Calculated properties

r2SCAN meta-GGA gives Ba9Cu2NiSi15 in P-62m an E_f of -0.5 eV per atom.

PBEsol+DMFT at 600 K with a fixed double counting predicts that Fe3Li2Ni9P3Si4 in P-6 (double counting: fixed, kelvin: 600) has a proportion of states on the magnetic ions at the poorer edge of the DMFT band gap, defined as 0 if the gap is absent or set by a broad band of 0.0 %.